Calculations on In2Fe3La5 in I213 with DFT-r2SCAN yield a convex hull distance ΔE_hull of 284 meV atom⁻¹, a cohesive energy of the solid of 3.87 eV/atom, a density of states at the Fermi level of 0.82 per eV per atom, a γ_band of 19.3 mJ/(mol K²) and a ρ_calc of 6.76 g/cc.

Calculations on ScMn6As4 in P-6m2 with DFT-r2SCAN yield a convex hull distance ΔE_hull of 59 meV atom⁻¹, a cohesive energy of the solid of 3.70 eV/atom, a density of states at the Fermi level of 0.47 per eV per atom, a γ_band of 12.1 mJ/(mol K²) and a ρ_calc of 6.28 g/cc.

With DFT-r2SCAN, we obtain for SnMg5La6 in Cmmm a convex hull distance ΔE_hull of 27 meV atom⁻¹, a cohesive energy of the solid of 3.21 eV/atom, a density of states at the Fermi level of 1.01 per eV per atom, a γ_band of 28.7 mJ/(mol K²), a ρ_calc of 4.74 g/cc and a formation energy E_f calculated with spin–orbit coupling (SOC) of -0.261 eV/atom.

Calculations on Zn3PdHf2 in P6/mmm with DFT-r2SCAN yield a convex hull distance ΔE_hull of 51 meV atom⁻¹, a cohesive energy of the solid of 3.92 eV/atom, a density of states at the Fermi level of 0.64 per eV per atom, a γ_band of 9.06 mJ/(mol K²), a ρ_calc of 10.98 g/cc and a formation energy E_f calculated with spin–orbit coupling (SOC) of -0.384 eV/atom.

Calculations on Ru6ZrSc5 in Immm with DFT-r2SCAN yield a convex hull distance ΔE_hull of 0.0 meV atom⁻¹, a cohesive energy of the solid of 5.91 eV/atom, a density of states at the Fermi level of 0.59 per eV per atom, a γ_band of 16.7 mJ/(mol K²) and a ρ_calc of 7.77 g/cc.

With DFT-r2SCAN, we obtain for AcPdP in P-6m2 a convex hull distance ΔE_hull of 12 meV atom⁻¹, a cohesive energy of the solid of 5.04 eV/atom, a density of states at the Fermi level of 0.23 per eV per atom, a γ_band of 1.65 mJ/(mol K²), a ρ_calc of 8.83 g/cc and a formation energy E_f calculated with spin–orbit coupling (SOC) of -1.371 eV/atom.

With DFT-r2SCAN, we obtain for Zr2MnAl in P4/mmm a convex hull distance ΔE_hull of 103 meV atom⁻¹, a cohesive energy of the solid of 4.81 eV/atom, a density of states at the Fermi level of 0.55 per eV per atom, a γ_band of 5.24 mJ/(mol K²) and a ρ_calc of 5.73 g/cc.

Calculations on Rh5Ta3 in Cmmm with DFT-r2SCAN yield a convex hull distance ΔE_hull of 39 meV atom⁻¹, a cohesive energy of the solid of 6.95 eV/atom, a density of states at the Fermi level of 0.68 per eV per atom, a γ_band of 12.88 mJ/(mol K²), a ρ_calc of 14.44 g/cc and a formation energy E_f calculated with spin–orbit coupling (SOC) of -0.572 eV/atom.

Calculations on Rh3TaTi2 in P4/mmm with DFT-r2SCAN yield a convex hull distance ΔE_hull of 41 meV atom⁻¹, a cohesive energy of the solid of 6.30 eV/atom, a density of states at the Fermi level of 1.01 per eV per atom, a γ_band of 14.28 mJ/(mol K²), a ρ_calc of 10.81 g/cc and a formation energy E_f calculated with spin–orbit coupling (SOC) of -0.694 eV/atom.

With DFT-r2SCAN, we obtain for Nb4SiB in P4/mcc a convex hull distance ΔE_hull of 42 meV atom⁻¹, a cohesive energy of the solid of 6.70 eV/atom, a density of states at the Fermi level of 0.44 per eV per atom, a γ_band of 6.30 mJ/(mol K²) and a ρ_calc of 7.58 g/cc.

With DFT-r2SCAN, we obtain for Rh5MnMg2B2 in P4/mbm a convex hull distance ΔE_hull of 0.0 meV atom⁻¹, a cohesive energy of the solid of 5.21 eV/atom, a density of states at the Fermi level of 0.35 per eV per atom, a γ_band of 8.2 mJ/(mol K²) and a ρ_calc of 8.28 g/cc.

With DFT-r2SCAN, we obtain for Hf2ZnN in P63/mmc a convex hull distance ΔE_hull of 96 meV atom⁻¹, a cohesive energy of the solid of 5.79 eV/atom, a density of states at the Fermi level of 0.37 per eV per atom, a γ_band of 3.48 mJ/(mol K²), a ρ_calc of 11.67 g/cc and a formation energy E_f calculated with spin–orbit coupling (SOC) of -1.039 eV/atom.

With DFT-r2SCAN, we obtain for SrPdAu4 in P-6m2 a convex hull distance ΔE_hull of 0.0 meV atom⁻¹, a cohesive energy of the solid of 3.80 eV/atom, a density of states at the Fermi level of 0.27 per eV per atom, a γ_band of 3.84 mJ/(mol K²), a ρ_calc of 13.14 g/cc and a formation energy E_f calculated with spin–orbit coupling (SOC) of -0.541 eV/atom.

Calculations on SnTaZr in P4/nmm with DFT-r2SCAN yield a convex hull distance ΔE_hull of 41 meV atom⁻¹, a cohesive energy of the solid of 6.02 eV/atom, a density of states at the Fermi level of 0.45 per eV per atom, a γ_band of 3.21 mJ/(mol K²), a ρ_calc of 10.24 g/cc and a formation energy E_f calculated with spin–orbit coupling (SOC) of -0.386 eV/atom.

With DFT-r2SCAN, we obtain for ZnPt3Y2Ge4 in P-4m2 a convex hull distance ΔE_hull of 18 meV atom⁻¹, a cohesive energy of the solid of 5.09 eV/atom, a density of states at the Fermi level of 0.27 per eV per atom, a γ_band of 6.4 mJ/(mol K²), a ρ_calc of 10.14 g/cc and a formation energy E_f calculated with spin–orbit coupling (SOC) of -0.847 eV/atom.

With DFT-r2SCAN, we obtain for AuCo2Hf5 in I4/mcm a convex hull distance ΔE_hull of 91 meV atom⁻¹, a cohesive energy of the solid of 5.87 eV/atom, a density of states at the Fermi level of 0.83 per eV per atom, a γ_band of 15.60 mJ/(mol K²), a ρ_calc of 13.69 g/cc and a formation energy E_f calculated with spin–orbit coupling (SOC) of -0.310 eV/atom.

Calculations on Cu8Fe in I4/mmm with DFT-r2SCAN yield a convex hull distance ΔE_hull of 78 meV atom⁻¹, a cohesive energy of the solid of 3.90 eV/atom, a density of states at the Fermi level of 0.43 per eV per atom, a γ_band of 9.09 mJ/(mol K²) and a ρ_calc of 8.98 g/cc.

With DFT-r2SCAN, we obtain for SnNi2Mg in P63/mmc a convex hull distance ΔE_hull of 50 meV atom⁻¹, a cohesive energy of the solid of 3.77 eV/atom, a density of states at the Fermi level of 0.58 per eV per atom, a γ_band of 5.44 mJ/(mol K²), a ρ_calc of 7.05 g/cc and a formation energy E_f calculated with spin–orbit coupling (SOC) of -0.197 eV/atom.

With DFT-r2SCAN, we obtain for Ca3In2Ga in P-3m1 a convex hull distance ΔE_hull of 35 meV atom⁻¹, a cohesive energy of the solid of 2.85 eV/atom, a density of states at the Fermi level of 0.42 per eV per atom, a γ_band of 6.00 mJ/(mol K²) and a ρ_calc of 4.31 g/cc.

Calculations on HfMg6Y in Cmmm with DFT-r2SCAN yield a convex hull distance ΔE_hull of 94 meV atom⁻¹, a cohesive energy of the solid of 2.55 eV/atom, a density of states at the Fermi level of 0.43 per eV per atom, a γ_band of 8.00 mJ/(mol K²), a ρ_calc of 3.68 g/cc and a formation energy E_f calculated with spin–orbit coupling (SOC) of 0.041 eV/atom.

With DFT-r2SCAN, we obtain for RhCo3 in Pmm2 a convex hull distance ΔE_hull of 45 meV atom⁻¹, a cohesive energy of the solid of 4.88 eV/atom, a density of states at the Fermi level of 0.65 per eV per atom, a γ_band of 6.16 mJ/(mol K²) and a ρ_calc of 9.85 g/cc.

Calculations on Cs2Pa3O8 in C2/m with DFT-r2SCAN yield a convex hull distance ΔE_hull of 107 meV atom⁻¹, a cohesive energy of the solid of 6.64 eV/atom, a density of states at the Fermi level of 0.49 per eV per atom, a γ_band of 14.9 mJ/(mol K²), a ρ_calc of 6.21 g/cc and a formation energy E_f calculated with spin–orbit coupling (SOC) of -3.339 eV/atom.

With DFT-r2SCAN, we obtain for Zn4Mg3Ba2 in Cmce a convex hull distance ΔE_hull of 99 meV atom⁻¹, a cohesive energy of the solid of 1.76 eV/atom, a density of states at the Fermi level of 0.54 per eV per atom, a γ_band of 11.52 mJ/(mol K²) and a ρ_calc of 4.36 g/cc.

Calculations on Zn3Ti4Y2N3 in C2/c with DFT-r2SCAN yield a convex hull distance ΔE_hull of 15 meV atom⁻¹, a cohesive energy of the solid of 5.01 eV/atom, a density of states at the Fermi level of 0.39 per eV per atom, a γ_band of 10.9 mJ/(mol K²) and a ρ_calc of 5.85 g/cc.

Calculations on Pt12In3Al in P4/mmm with DFT-r2SCAN yield a convex hull distance ΔE_hull of 6 meV atom⁻¹, a cohesive energy of the solid of 5.44 eV/atom, a density of states at the Fermi level of 0.76 per eV per atom, a γ_band of 28.5 mJ/(mol K²), a ρ_calc of 17.8 g/cc and a formation energy E_f calculated with spin–orbit coupling (SOC) of -0.472 eV/atom.

With DFT-r2SCAN, we obtain for Mo4Zr in I4/m a convex hull distance ΔE_hull of 72 meV atom⁻¹, a cohesive energy of the solid of 5.65 eV/atom, a density of states at the Fermi level of 0.53 per eV per atom, a γ_band of 6.25 mJ/(mol K²) and a ρ_calc of 9.46 g/cc.

Calculations on Am3Rb2O6 in C2/m with DFT-r2SCAN yield a convex hull distance ΔE_hull of 1 meV atom⁻¹, a cohesive energy of the solid of 5.01 eV/atom, a density of states at the Fermi level of 0.34 per eV per atom, a γ_band of 8.9 mJ/(mol K²), a ρ_calc of 7.61 g/cc and a formation energy E_f calculated with spin–orbit coupling (SOC) of -2.778 eV/atom.

Calculations on Bi8Se7 in P-3m1 with r2SCAN+rVV10 yield a convex hull distance ΔE_hull of 6 meV atom⁻¹, a cohesive energy of the solid of 2.95 eV/atom, a density of states at the Fermi level of 0.06 per eV per atom, a γ_band of 2.1 mJ/(mol K²), a ρ_calc of 8.12 g/cc and a formation energy E_f calculated with spin–orbit coupling (SOC) of -0.274 eV/atom.

With DFT-r2SCAN, we obtain for La2Zn7Sn in P-4m2 a convex hull distance ΔE_hull of 40 meV atom⁻¹, a cohesive energy of the solid of 2.56 eV/atom, a density of states at the Fermi level of 0.41 per eV per atom, a γ_band of 9.7 mJ/(mol K²), a ρ_calc of 7.04 g/cc and a formation energy E_f calculated with spin–orbit coupling (SOC) of -0.423 eV/atom.

Calculations on Hf3NiS6 in R-3 with DFT-r2SCAN yield a convex hull distance ΔE_hull of 77 meV atom⁻¹, a cohesive energy of the solid of 5.69 eV/atom, a density of states at the Fermi level of 0.29 per eV per atom, a γ_band of 6.9 mJ/(mol K²), a ρ_calc of 6.78 g/cc and a formation energy E_f calculated with spin–orbit coupling (SOC) of -1.544 eV/atom.

Calculations on Al6PdY2Si4 in R-3m with DFT-r2SCAN yield a convex hull distance ΔE_hull of 0.0 meV atom⁻¹, a cohesive energy of the solid of 4.54 eV/atom, a density of states at the Fermi level of 0.22 per eV per atom, a γ_band of 6.6 mJ/(mol K²) and a ρ_calc of 3.67 g/cc.

With DFT-r2SCAN, we obtain for Cd3NaCs4F12 in Im-3m a convex hull distance ΔE_hull of 0.0 meV atom⁻¹, a cohesive energy of the solid of 3.53 eV/atom, a density of states at the Fermi level of 0.33 per eV per atom, a γ_band of 15.4 mJ/(mol K²) and a ρ_calc of 5.21 g/cc.